Calculated properties

r2SCAN run on MoN3Y in Ama2, orthorhombic finished: mean phonon frequency (Y) = 152 cm-1, mean phonon frequency (Mo) = 269 cm-1, mean phonon frequency (N) = 502 cm-1
r²SCAN+rVV10 run on Ca2MgSbAs in Cmc21 finished: mean phonon frequency (Ca) = 161 cm-1, mean phonon frequency (Mg) = 238 cm-1, mean phonon frequency (Sb) = 107 cm-1, mean phonon frequency (As) = 136 cm-1
r2SCAN run on CaAl2SiO6 in Cc finished: mean phonon frequency (Ca) = 230 cm-1, mean phonon frequency (Al) = 447 cm-1, mean phonon frequency (Si) = 589 cm-1, mean phonon frequency (O) = 512 cm-1
r2SCAN run on BeB2C2 in Pmmn finished: mean phonon frequency (Be) = 504 cm-1, mean phonon frequency (B) = 801 cm-1, mean phonon frequency (C) = 779 cm-1
r2SCAN run on Br2Cu3O4Sr2 in I4/mmm, tetragonal finished: mean phonon frequency (Sr) = 125 cm-1, mean phonon frequency (Cu) = 215 cm-1, mean phonon frequency (O) = 384 cm-1, mean phonon frequency (Br) = 93 cm-1
r2SCAN run on La6O12Sb in R-3, rhombohedral finished: mean phonon frequency = 264 cm-1, Debye temperature of the mean phonon frequency = 507 K, widest phonon gap = 26 cm-1, zero point energy = 49.1 meV/atom, isochoric specific heat at 298 K = 0.353 J/(g K)
r2SCAN run on AgAuIn2O4 in P-6m2 finished: mean phonon frequency (Ag) = 105 cm-1, mean phonon frequency (Au) = 92 cm-1, mean phonon frequency (In) = 173 cm-1, mean phonon frequency (O) = 440 cm-1
r2SCAN run on Ta2S3 in P6322 finished: mean phonon frequency (Ta) = 151 cm-1, mean phonon frequency (S) = 323 cm-1
r²SCAN+rVV10 run on CdInSSb in R3m, rhombohedral finished: mean phonon frequency (Cd) = 86 cm-1, mean phonon frequency (In) = 124 cm-1, mean phonon frequency (Sb) = 129 cm-1, mean phonon frequency (S) = 217 cm-1
r2SCAN run on CuSiZr in Pnma, orthorhombic finished: mean phonon frequency (Zr) = 174 cm-1, mean phonon frequency (Cu) = 168 cm-1, mean phonon frequency (Si) = 310 cm-1
r2SCAN run on AgF5Ir in C2/c, monoclinic finished: mean phonon frequency (Ag) = 83 cm-1, mean phonon frequency (Ir) = 187 cm-1, mean phonon frequency (F) = 318 cm-1
r2SCAN run on wolframite-type gallium niobate finished: mean phonon frequency (Ga) = 220 cm-1, mean phonon frequency (Nb) = 252 cm-1, mean phonon frequency (O) = 463 cm-1
r2SCAN run on CuGdO3 in Pnma, orthorhombic finished: mean phonon frequency = 332 cm-1, Debye temperature of the mean phonon frequency = 637 K, widest phonon gap = 0 cm-1, zero point energy = 61.8 meV/atom, isochoric specific heat at 298 K = 0.366 J/(g K)
r2SCAN run on Gd2Ge2O7 in P41212 finished: mean phonon frequency (Gd) = 140 cm-1, mean phonon frequency (Ge) = 301 cm-1, mean phonon frequency (O) = 445 cm-1
r2SCAN run on Ga4Yb in C2/m, monoclinic finished: mean phonon frequency (Yb) = 59 cm-1, mean phonon frequency (Ga) = 144 cm-1
r2SCAN run on LaP12Ru4 in Im-3, cubic finished: mean phonon frequency (La) = 92 cm-1, mean phonon frequency (Ru) = 213 cm-1, mean phonon frequency (P) = 327 cm-1
r²SCAN+rVV10 run on As2GaK2Na in Ibam, orthorhombic finished: mean phonon frequency (K) = 106 cm-1, mean phonon frequency (Na) = 180 cm-1, mean phonon frequency (Ga) = 154 cm-1, mean phonon frequency (As) = 133 cm-1
r2SCAN run on BeO3Zn2 in Imm2, orthorhombic finished: mean phonon frequency (Zn) = 193 cm-1, mean phonon frequency (Be) = 603 cm-1, mean phonon frequency (O) = 485 cm-1
r²SCAN+rVV10 run on strontium trisulfide (SrS3) in Aea2, orthorhombic finished: mean phonon frequency (Sr) = 107 cm-1, mean phonon frequency (S) = 224 cm-1
r²SCAN+U+rVV10 run on alpha-chromium tetrafluoride finished: mean phonon frequency (Cr) = 368 cm-1, mean phonon frequency (F) = 330 cm-1
r2SCAN run on marcasite-type ruthenium ditelluride finished: mean phonon frequency (Ru) = 192 cm-1, mean phonon frequency (Te) = 150 cm-1
r²SCAN+rVV10 run on Al2BaS2Se2 in Cccm, orthorhombic finished: mean phonon frequency (Ba) = 82 cm-1, mean phonon frequency (Al) = 325 cm-1, mean phonon frequency (Se) = 143 cm-1, mean phonon frequency (S) = 240 cm-1
r²SCAN+U run on Ca2CoNbO6 in P21/c finished: mean phonon frequency (Ca) = 208 cm-1, mean phonon frequency (Co) = 333 cm-1, mean phonon frequency (Nb) = 263 cm-1, mean phonon frequency (O) = 444 cm-1
r²SCAN+rVV10 run on BaCu2SnSeS3 in P1 finished: mean phonon frequency (Ba) = 83 cm-1, mean phonon frequency (Cu) = 117 cm-1, mean phonon frequency (Sn) = 142 cm-1, mean phonon frequency (Se) = 140 cm-1, mean phonon frequency (S) = 240 cm-1